1. monoclinic ordered NiGe0.75Si0.25 [#11]: DFT (r2SCAN) (remark: without LO-TO splitting) maximum zone-center phonon frequency (no LO-TO splitting) 380 1/cm
2. defect chalcopyrite ZnIn2Te4, T/K = 300: r²SCAN+rVV10 single-grain lattice thermal conductivity κ_l (a axis, 100 nm grain) 2.2 W m⁻¹ K⁻¹, single-grain lattice thermal conductivity κ_l (b axis, 100 nm grain) 2.2 W m⁻¹ K⁻¹, intragrain lattice thermal conductivity along c for a grain size of 100 nm 1.9 W m⁻¹ K⁻¹
3. cubic CrCo2Al [#225], +1% biaxial strain parallel to (001): rSCAN magnetic moment per atom 0.75 Bohr magnetons per atom; vs expt.: unstrained CrCo2Al (Fm-3m): saturation moment per atom 0.325 μB (approximate value, sample possibly site-disordered)
4. tetragonal ordered FeSi0.5Ge0.5 [#123]: DFT (r2SCAN) density of states within about 0.2 eV of the Fermi energy 0.145 states/eV per atom, Voigt–Reuss–Hill shear modulus 87.39 GPa, aggregate Young's modulus Y (VRH) 233.6 GPa, elastic stiffness c11 348.4 GPa, elastic stiffness c12 229.3 GPa, elastic stiffness c13 135.6 GPa
5. hexagonal K3As [#194], electrons in the conduction band: HSE06 with spin–orbit coupling thermoelectric power at 300 K and a carrier density of 1e+18 cm⁻³ -260 μV/K, thermoelectric power at 300 K and a carrier density of 1e+19 cm⁻³ -100 μV/K, thermoelectric power at 300 K and a carrier density of 1e+20 cm⁻³ -29 μV/K
6. amorphous SnO2, interstitial O, mean over sites: hybrid DFT (HSE06) (remark: this method missed its lab check; a learned potential made the glass; often inside a band) vertical transition level (-1 → -2) relative to the valence band maximum 3.26 eV, energy separation from the vertical -1 → -2 level up to the conduction band edge -0.96 eV
7. monoclinic PdAu4Sn [#12]: DFT (PBEsol) formation energy per atom -0.14 eV atom⁻¹
8. cubic Ti2MnFe [#225]: DFT (r2SCAN) (remark: doubtful) atomic volume 13.0 Å³/atom
9. orthorhombic Sb5O6(PO4) [#19]: DFT (r2SCAN) averaged LO-phonon energy E_LO 44 meV
10. Ag4CuF7 [C2/m]: DFT (r2SCAN) formation energy per atom -1.36 eV atom⁻¹
11. zircon-type YVO4: vdW-DF2 calculated band-gap energy 2.72 eV; vs expt.: band gap 3.8 eV
12. P21/c GeS2(001) on Fd-3m Ge(111): r²SCAN+rVV10 with HSE06 band edges band offset VBM(GeS2) − VBM(Ge) -2.07 eV, band offset CBM(GeS2) − CBM(Ge) 0.720 eV
13. tetragonal Pt15ZnSn4 [#123]: DFT (r2SCAN) N(E_F) with SOC 0.37 per eV per atom
14. rhombohedral BaSb2B2O7 [#155]: DD-PBE0 calculated lowest direct band-gap energy E_dir 4.875 eV
15. 4H-SiC, oxygen interstitial complexed with the carbon self-interstitial (O_i–C_i): hybrid DFT (HSE06) (remark: shallow levels aren't counted) highest stable q 2 e, minimum stable charge -2 e
16. tetragonal SrTe2 [#140]: r²SCAN+rVV10 electron mass m* in the basal (ab) plane 0.31 m_e, m_e*[001] 2.4 m_e
17. orthorhombic CaAgIn2 [#63]: DFT (r2SCAN) ρλ product along the least favorable axis 28.8 ×10⁻¹⁶ Ω m²
18. cubic NiMo [#221]: mBEEF density of states within about 0.2 eV of the Fermi energy 1.352 states/eV per atom, Fermi-surface average of v_F 3.501 10⁵ m/s
19. Pb2O(OH)I [C2/m], electrons: HSE06 with spin–orbit coupling peak τ-scaled power factor σS²/τ at 300 K 6.5 ×10¹⁰ W/(m K² s), peak τ-scaled power factor σS²/τ at 600 K 19 ×10¹⁰ W/(m K² s), peak τ-scaled power factor σS²/τ at 900 K 28 ×10¹⁰ W/(m K² s)
20. monoclinic Tm3U2O10 [#12]: r²SCAN+U number of electrons in occupied 5d states per Tm atom 1.1, centroid of the occupied Tm 5d PDOS (E_VBM = 0) -4.26 eV, number of electrons in occupied 6d states per U atom 1.5, centroid of the occupied U 6d PDOS (E_VBM = 0) -5.03 eV, number of electrons in occupied 5f states per U atom 2.4, centroid of the occupied U 5f PDOS (E_VBM = 0) -2.73 eV
21. cadmium ferrite (CdFe2O4): r²SCAN+U atomic volume 11.9 Å³/atom
22. monoclinic BiIn3Se6 [#11]: r²SCAN+rVV10 CBM effective mass 0.35 m_e
23. Al–Hf–O glass (21.4 at.% Al, 15.5 at.% Hf and 63.1 at.% O): r²SCAN+rVV10 (remark: a learned potential made the glass) mean Z*_Al 2.95 e, mean Z*_Hf 4.74 e, mean Z*_O -2.16 e
24. Ge2S3 [Pnma], Cl on S's site, site 4c at 0.18 0.25 -0.0, in the growth that favours it most: r²SCAN+rVV10 with HSE06 band edges (remark: further charges may be stable) defect formation energy with E_F halfway between the VBM and CBM 0.16 eV